DFT (r2SCAN) run on LaRh2P2 (space group #129) finished: interband part of Im ε(ω) at a photon energy of 3 eV = 13, interband part of Im ε(ω) at a photon energy of 5 eV = 9.5
DFT (r2SCAN) run on La2ZnGe3 (space group #25) finished: interband part of Im ε(ω) at a photon energy of 3 eV = 14, interband part of Im ε(ω) at a photon energy of 5 eV = 8.6
DFT (r2SCAN) run on HfZr2NiIr2Ga3 (space group #38) finished: interband part of Im ε(ω) at a photon energy of 3 eV = 19, interband part of Im ε(ω) at a photon energy of 5 eV = 14
DFT (r2SCAN) run on Ba2AuGeSi2 (space group #69) finished: interband part of Im ε(ω) at a photon energy of 0.5 eV = 8.8, interband part of Im ε(ω) at a photon energy of 0.75 eV = 20, interband part of Im ε(ω) at a photon energy of 1 eV = 23, interband part of Im ε(ω) at a photon energy of 1.25 eV = 17, interband part of Im ε(ω) at a photon energy of 1.5 eV = 14, interband part of Im ε(ω) at a photon energy of 2 eV = 15